{"formula": "tetragonal Y2MgIr4Si3", "sg": "P-4m2", "xc": "DFT (r2SCAN)", "V_zz(Y) [×10²¹ V/m²]": 4.19, "quadrupole asymmetry parameter for yttrium": 0.13, "V_zz(Mg) [×10²¹ V/m²]": -0.04, "quadrupole asymmetry parameter for magnesium": 0.00, "absolute value of the nuclear quadrupole coupling constant of magnesium [MHz]": 0.197, "highest ν_NQR(Mg) [MHz]": 0.059}
{"formula": "rhombohedral Rb4MnF6", "sg": "R-3c", "xc": "r²SCAN+U", "V_zz(Mn) [×10²¹ V/m²]": 0.079, "quadrupole asymmetry parameter for manganese": 0.00, "absolute value of the nuclear quadrupole coupling constant of manganese [MHz]": 0.630, "highest ν_NQR(Mn) [MHz]": 0.189, "V_zz(F) [×10²¹ V/m²]": 3.54, "quadrupole asymmetry parameter for fluorine": 0.20}
{"formula": "orthorhombic Y2ScCu4Ge4", "sg": "Immm", "xc": "DFT (r2SCAN)", "V_zz(Cu) [×10²¹ V/m²]": -2.05, "quadrupole asymmetry parameter for copper": 0.74, "absolute value of the nuclear quadrupole coupling constant of copper [MHz]": 10.9, "highest ν_NQR(Cu) [MHz]": 5.93}
{"formula": "HfFeCo", "sg": "Imma", "xc": "DFT (r2SCAN)", "V_zz(Co) [×10²¹ V/m²]": -3.51, "quadrupole asymmetry parameter for cobalt": 0.14, "absolute value of the nuclear quadrupole coupling constant of cobalt [MHz]": 35.7, "highest ν_NQR(Co) [MHz]": 7.63}